We ran DFT-PBEsol on Zr2Sc2O7 (Fd-3m) and found that its volume of the conventional unit cell (Z = 8) is 1045 Å³.
When chalcopyrite zinc germanium diarsenide is calculated with PET-MAD-S 1.6 (machine-learned potential), the cell volume is 361.5 Å³, the number of atoms in the cell is 16 and the volume per atom is 22.59 Å³.
We ran PBE+D3(BJ) on Sb4SSeTe4 (C2/m) and found that its conventional cell volume (20 atoms) is 583.2 Å³.
We ran DFT-HSE06 on Ti6PdCd (Pm-3) and found that its unit cell volume (Z = 1) is 133.2 Å³.
We ran r2SCAN+D4 on Y2CF2 (P-3m1) and found that its unit cell volume (Z = 1) is 73.05 Å³.
When NiLa (C2/m) is calculated with HSE12, the volume of the conventional unit cell (8 atoms) is 211.3 Å³.
We ran mBEEF on SrUO4 (R-3m) and found that its cell volume (hexagonal axes, Z = 3) is 247.6 Å³ and its volume per atom is 13.76 Å³.
We ran DFT-r2SCAN on Zn2Pb3S5 (I-4m2) and found that its conventional cell volume (Z = 2) is 557.7 Å³.
When Sn3Si3N8 (Pm) is calculated with DFT-r2SCAN, the unit-cell volume is 185.7 Å³ and the number of formula units Z is 1.
When Cr4TiC5 (R-3m) is calculated with PET-OMat-S (machine-learned potential), the volume of the conventional unit cell (hexagonal axes) is 263.0 Å³ and the number of formula units Z is 3.
We ran DFT-r2SCAN on TlLi2CsBr4 (P-4m2) and found that its volume of the conventional unit cell is 244.0 Å³, its number of formula units Z is 1 and its volume per atom is 30.50 Å³.
We ran DFT-PBEsol on MnLaSbO6 (P312) and found that its unit cell volume (Z = 1) is 117.6 Å³.
When ZrHfSe2 (P-6m2) is calculated with r2SCAN+rVV10, the unit cell volume is 78.08 Å³, the number of formula units Z is 1 and the volume per atom is 19.52 Å³.
We ran DFT-r2SCAN on Os3CeB2 (P6/mmm) and found that its unit-cell volume is 80.52 Å³ and its number of atoms in the cell is 6.
When Mo2Zr3HfSi4 (Immm) is calculated with PET-OMat-S (machine-learned potential), the conventional cell volume is 682.6 Å³, the number of atoms in the cell is 40 and the volume per atom is 17.06 Å³.
When YHBrI (R3m) is calculated with PET-OMat-S+D3(BJ) (machine-learned potential), the unit cell volume (hexagonal axes) is 284.9 Å³ and the number of formula units Z is 3.
We ran DFT-r2SCAN on Zn3Ag4 (I4/mmm) and found that its conventional cell volume (Z = 2) is 221.9 Å³.
When CuPd2In (Fm-3m) is calculated with MACE-MPA-0 (machine-learned potential), the unit cell volume is 253.1 Å³, the number of formula units Z is 4 and the volume per atom is 15.82 Å³.
We ran DFT-PBE on ordered In0.75Ga0.25As (Cm) and found that its cell volume V is 451.1 Å³ and its number of atoms in the cell is 16.
We ran DFT-PBEsol on InAl3S2Se4 (P1) and found that its volume of the unit cell is 246.3 Å³ and its number of atoms in the cell is 10.
We ran PET-OMat-S (machine-learned potential) on ZnCaBaP2 (Cmc2_1) and found that its cell volume V (20 atoms) is 506.3 Å³.
We ran DFT-r2SCAN on Cu4ThY (Imm2) and found that its cell volume (Z = 2) is 221.4 Å³.
When cubic Laves phase Zn2Zr is calculated with PW91, the unit cell volume (Z = 8) is 403.1 Å³ and the volume per atom is 16.80 Å³.
When C2Si3 (C2/m) is calculated with GFN1-xTB (tight binding), the volume of the conventional unit cell is 261.3 Å³ and the number of atoms in the cell is 20.